Calculated properties

* orthorhombic Cr2O4Si (space group Fddd): G0W0@r2SCAN smallest same-spin direct gap from G0W0 on top of r²SCAN 4.04 eV, energy separation between spin-up and spin-down conduction band edges from one-shot GW on r2SCAN 0.00 eV, r2SCAN+G0W0 band gap 4.00 eV, exchange splitting of the valence band maximum from G₀W₀ on top of r²SCAN 0.00 eV